Calculated properties

Within r2SCAN meta-GGA, LaNb2O6 [No. 12] is found to have an electrons per atom (filled shells, O 2p) of 4.8 and a band centre from the Fermi level (filled shells, O 2p) of -5.32 eV.
Within r2SCAN meta-GGA, Sc2AlN [No. 194] is found to have an electrons per atom (filled shells, Sc 3d) of 1.7, a band centre from the Fermi level (filled shells, Sc 3d) of -2.32 eV, an electrons per atom (filled shells, Al 3p) of 2.4, a band centre from the Fermi level (filled shells, Al 3p) of -2.02 eV, an electrons per atom (filled shells, N 2p) of 4.2 and a band centre from the Fermi level (filled shells, N 2p) of -4.04 eV.
Within r2SCAN meta-GGA, BaLaAu2Zn2 [No. 164] is found to have an electrons per atom (filled shells, Au 5d) of 9.7, a band centre from the Fermi level (filled shells, Au 5d) of -4.85 eV, an electrons per atom (filled shells, Zn 3d) of 10 and a band centre from the Fermi level (filled shells, Zn 3d) of -7.54 eV.
Ag4Au4Ge [I4/mmm] was studied in r2SCAN meta-GGA, where its electrons per atom (filled shells, Ag 4d) equals 9.8, its band centre from the Fermi level (filled shells, Ag 4d) equals -4.79 eV, its electrons per atom (filled shells, Au 5d) equals 9.8, its band centre from the Fermi level (filled shells, Au 5d) equals -4.38 eV, its electrons per atom (filled shells, Ge 4s) equals 1.8 and its band centre from the Fermi level (filled shells, Ge 4s) equals -8.27 eV.